compound & symmetry & theory & calculated E_g^dir [eV] & calculated E_g^SOC [eV] & calculated min. direct gap (incl. SOC) [eV] \\
\hline
triclinic BaAs2Te2Se6 & P-1, #2 & HSE06 & 1.35 & 1.07 & 1.33 \\